r2SCAN predicts that Heusler YCu2In (Fm-3m, no. 225) (face: (1 0 0)) has a contribution of {100} to the surface area of the equilibrium crystal shape (ECS) of 17 %.